Calculations on SrSn2Sb2 (R-3m) (on the lattice of SrAl2Sb2) with HSE06 hybrid DFT yield a density of states within about 0.2 eV of the Fermi energy of 0.254 states/eV per atom. With GGA-PBEsol, we obtain for vanadium diphosphide (C2/m) (+1.6% axial strain in the [001] direction) a softest optical mode frequency at q = 0 (negative if unstable) of 220.6 1/cm. With GW (G0W0@r²SCAN), we obtain for magnesium aluminium oxide spinel (Fd-3m) a calculated E_g^dir of 8.74 eV, a quasiparticle weight at the valence band maximum of 0.82 and a QP renormalization factor Z_CBM of 0.87. Calculations on silver gallium aluminum sulfide (AgGaAl4S8) (P-42m) with r2SCAN meta-GGA yield a G-modulus of 22.3 GPa, a Young's modulus of elasticity of 57.2 GPa, a Poisson ratio (ν) of 0.28, a crystal density of 2.96 g/cm^3, a B of 42.8 GPa and a universal anisotropy index A^U of 1.3. With HSE06 hybrid DFT, we obtain for a (010)-oriented surface of calcium zirconium sulfide (Ca2ZrS4) (Pbam) (S-terminated, with Ca beneath, from the bulk band edges) a conduction band minimum below the vacuum level of 3.24 eV. Calculations on the Mössbauer hyperfine parameters of 193Ir in Nb2MnIr5 intermetallic (Amm2) with r2SCAN meta-GGA yield a mean IS (vs. metallic Ir) of 0.73 mm/s. With HSE06 hybrid DFT, we obtain for In2SnBi2 intermetallic (C2/m) ((100) biaxial strain, ε = -0.5%) a volume of 29.2 Å^3/atom. Calculations on CdO (Fm-3m) with MACE-MPA-0 (a learned potential that was trained on PBE), at its own relaxed structure and not DFT's yield a formation energy of -0.98 eV/atom. Experimentally, it has a formation enthalpy of -1.338 eV/atom (monteponite). Calculations on the (10-10) surface of ScTi2Zn6 (P6/mmm) (12.7 Å film) with r²SCAN+rVV10 yield a work function φ of 4.71 eV. With HSE06+D3(BJ), we obtain for Hf2TaSe4Te2 (C2/m) (remark: doubtful: it includes the strain energy of another functional's geometry) a formation energy of -1.08 eV/atom. Calculations on cesium bismuth fluoride (CsBi2F7) (Cmmm) (-0.75% axial strain in the [001] direction) with r2SCAN meta-GGA yield a softest optical mode frequency at q = 0 (negative if unstable) of -67.37 1/cm. Calculations on bismuth zinc palladium oxide (Bi2ZnPdO6) (R3) with r2SCAN meta-GGA yield an ordinary refractive index of 2.950 and a refractive index for light polarized along the c axis of 2.820. Calculations on KCoCO7P (P-1) with r²SCAN+U yield a local magnetic moment on Co of 1.13 μB. Calculations on AgIn5Se4S4 (P-42m) with r²SCAN+rVV10 and r²SCAN yield a maximum thickness-shear-mode (TSM) coupling coefficient k² of 3.7 %, a largest thin-film piezoelectric coefficient e_31,f of 0.30 C/m2 and a max. energy harvesting FoM of 1.1 GPa. Calculations on Mg8Pt2Cu intermetallic (C2/m) with r2SCAN meta-GGA yield a zz component of the Cu electric-field-gradient tensor in its principal axis system of -1.44 ×10²¹ V/m², an asymmetry parameter η of the Cu EFG tensor of 0.84, an absolute value of the nuclear quadrupole coupling constant of copper of 7.63 MHz and a max. NQR freq. (Cu) of 4.24 MHz. With r²SCAN+rVV10, we obtain for amorphous Al80B20 oxide (remark: a learned potential made the glass) a vibrational specific heat (harmonic, T = 500 K) of 1.05 J/g·K and a vibrational specific heat (harmonic, T = 600 K) of 1.11 J/g·K. With HSE06 with spin–orbit coupling, we obtain for GaSb/In0.1875Al0.8125Sb on In0.4375Al0.5625Sb(110) (remark: a layer has next to no gap) a conduction band offset ΔE_c (positive if lower in GaSb) of 0.869 eV, a valence band offset ΔE_v (positive if lower in In0.1875Al0.8125Sb) of 0.423 eV, a calculated E_g(GaSb) of -0.025 eV and a calculated E_g(In0.1875Al0.8125Sb) of 1.267 eV. With r²SCAN shifted to the HSE06 gap, we obtain for cesium cadmium palladium fluoride (CsCdPdF5) (Imma) a direct absorption onset at α = 1 μm⁻¹ of 4.32 eV, a calculated absorption onset energy minus bandgap of 1.24 eV, a direct absorption onset at α = 10 μm⁻¹ of 6.08 eV, a direct contribution to the absorption coefficient at 589 nm of 0.00 per μm and a limiting efficiency of a 0.5-micrometre-thick solar cell based on the direct absorption spectrum of 1.0 %. Calculations on InZrSeS (R3m) with GGA-PBEsol yield a density of states within about 0.4 eV of the Fermi energy of 0.423 states/eV per atom. With r2SCAN meta-GGA, we obtain for NaHf2N3 (P-3m1) (+0.5% biaxial strain in the (0001) plane) a strain-induced change in total energy of 0.967 meV/atom and an average in-plane stress (tensile positive) of 2.440 GPa. Calculations on manganous sulfate (Pnma) with r²SCAN+U and HSE06 yield a highest polar longitudinal optical phonon frequency of 1245 1/cm. With HSE06 with spin–orbit coupling, we obtain for conduction electrons in Ag2GeTeS2 (Imm2) a maximum power factor per unit relaxation time (PF/τ) for Seebeck magnitudes ≥ 100 μV/K at 300 K of 9.1 ×10¹⁰ W/(m K² s). With r2SCAN meta-GGA, we obtain for Eu(ClO4)3 (P63/m) a net spin moment of 0.38 μB per atom. With r²SCAN with HSE06 band edges, we obtain for a Bi interstitial in BGO (bismuth orthogermanate) (in the growth regime where the defect forms most readily) a formation energy E_f of the defect with charge +3 for a Fermi level at the top of the valence band of -4.42 eV, a formation energy E_f of the defect with charge +2 for a Fermi level at the top of the valence band of -1.66 eV, a formation energy E_f of the defect with charge 0 for a Fermi level at the top of the valence band of 4.72 eV, a formation energy E_f of the defect with charge -2 for a Fermi level at the top of the valence band of 11.06 eV and a formation energy E_f of the defect with charge -3 for a Fermi level at the top of the valence band of 15.10 eV.